DFT results

Task: estimate the PET-OMat-S (machine-learned potential) result for cubic InCr₄Mo (space group F4̄3m, #216) (remark: without LO-TO splitting).
Answer: highest-frequency Γ mode without LO–TO splitting 328 cm⁻¹

Task: estimate the DFT (r2SCAN) result for YAsO3 (space group R3m) (remark: without LO-TO splitting).
Answer: highest-frequency Γ mode without LO–TO splitting 747 cm⁻¹

Task: estimate the DFT (r2SCAN) result for tetragonal Al₂Co₃Ti (space group P4/mmm, #123) (remark: doubtful; without LO-TO splitting).
Answer: highest-frequency Γ mode without LO–TO splitting 384 cm⁻¹

Task: estimate the r2SCAN+rVV10 result for rhombohedral ordered Mg₀.₅Zn₀.₅Te (space group R3m, #160) (remark: without LO-TO splitting).
Answer: highest-frequency Γ mode without LO–TO splitting 270 cm⁻¹

Task: estimate the DFT-PBEsol result for rhombohedral AlBiO₃ (+2.4% biaxial strain in the (11-20) plane, other dimensions held) (remark: without LO-TO splitting).
Answer: highest-frequency Γ mode without LO–TO splitting 685 cm⁻¹

Task: estimate the hybrid DFT (HSE06) result for monoclinic ZnHgCdMgS₄ (space group Pm, #6) (remark: without LO-TO splitting).
Answer: highest-frequency Γ mode without LO–TO splitting 347 cm⁻¹

Q: What does DFT-PBEsol give for trigonal SnAgCsCl₆ (space group P312, #149) (remark: without LO-TO splitting)?
A: The highest-frequency Γ mode without LO–TO splitting is 289 cm⁻¹.

Q: What does r2SCAN+rVV10 give for tetragonal samarium oxybromide (space group P4/nmm, #129) (remark: without LO-TO splitting)?
A: The highest-frequency Γ mode without LO–TO splitting is 516 cm⁻¹.

Task: estimate the PET-OMat-S (machine-learned potential) result for LaNi2Si (space group Pmmn) (remark: without LO-TO splitting).
Answer: highest-frequency Γ mode without LO–TO splitting 373 cm⁻¹

Task: estimate the DFT (r2SCAN) result for monoclinic Ga₂Fr₂As₂O (space group C2/m, #12) (remark: without LO-TO splitting).
Answer: highest-frequency Γ mode without LO–TO splitting 633 cm⁻¹

Q: What does hybrid DFT (HSE06) give for monoclinic NbTiCdLiO₆ (space group Pc, #7) (remark: without LO-TO splitting)?
A: The highest-frequency Γ mode without LO–TO splitting is 865 cm⁻¹.

Q: What does DFT (r2SCAN) give for SrAu3In3 (space group Pmmn) (remark: without LO-TO splitting)?
A: The highest-frequency Γ mode without LO–TO splitting is 156 cm⁻¹.

Task: estimate the hybrid DFT (HSE06) result for tetragonal GaIn₂Zr (space group I4/mmm, #139) (at 1.5 GPa) (remark: without LO-TO splitting).
Answer: highest-frequency Γ mode without LO–TO splitting 198 cm⁻¹

Q: What does DFT-PBEsol give for trigonal Zn₃Cd₃SSe₅ (space group P3m1, #156) (remark: without LO-TO splitting)?
A: The highest-frequency Γ mode without LO–TO splitting is 290 cm⁻¹.

Q: What does DFT (r2SCAN) give for tetragonal Al₄NAs₂Sb (space group I4̄2m, #121) (at 0.5 GPa) (remark: without LO-TO splitting)?
A: The highest-frequency Γ mode without LO–TO splitting is 587 cm⁻¹.

Task: estimate the DFT (r2SCAN) result for rhombohedral Al₄B₆O₁₅ (space group R3, #146) (remark: without LO-TO splitting).
Answer: highest-frequency Γ mode without LO–TO splitting 1420 cm⁻¹